Simulation summary

Bi2GeSe4 (R3m), at a temperature of 300 K by r2SCAN+rVV10 → ω at 50% κph accumulation 39 cm-1, ω at 90% κph accumulation 83 cm-1
LiSbTe2 (P4mm) by PET-OMat-S (machine-learned potential) → lowest zone-center optical phonon frequency (negative if imaginary) 19.82 cm-1
Zr0.36Ir0.26Cu0.21Ta0.17 glass by r²SCAN (remark: a learned potential made the glass; this method failed its lab check) → thermal conductivity at 600 K 8.94 W/(m K)
gallium vanadate (Cmcm), holes in the valence band by r2SCAN with spin–orbit coupling → thermopower S with 1e+18 carriers/cm³ at 600 K 691 μV/K, thermopower S with 1e+19 carriers/cm³ at 600 K 493 μV/K, thermopower S with 1e+20 carriers/cm³ at 600 K 299 μV/K, thermopower S with 1e+21 carriers/cm³ at 600 K 138 μV/K
silver manganese tin sulfide AgMnSnS4 (Imma) by r²SCAN → modulus of rigidity 24.3 GPa, Young's modulus 65.4 GPa, Poisson's coefficient ν 0.34, density 4.63 g/cc, bulk modulus (K) 68.8 GPa, universal anisotropic index 1.1
barium vanadium selenide Ba3V2Se8 (R-3m), (01-15) slab, terminated by 3 Se over Se by r2SCAN+rVV10 → mean of the two principal surface stresses (tension positive) 0.9 N/m
B2C6Mg (P2_1/c) by derived from diffusion Monte Carlo on cohesion (with LDA's fixed nodes) and from the RPA on formation and cohesion (on r2SCAN's orbitals) → cohesive-energy deficit in the random-phase approximation (RPA) 0.38 eV per atom
intermetallic La5YAg4 (P4/mmm), (110) slab, 10.6 Å thick film by r²SCAN → work function Φ 2.81 eV